[r²SCAN] CsIO₃ (R3m, #160): unit cell volume (hexagonal axes) = 309.4 Å³, number of atoms in the cell = 15
[HSE06] Sr₃Sc₄O₉ (R-3, #148): unit-cell volume (hexagonal axes) = 654.9 Å³, number of atoms in the cell = 48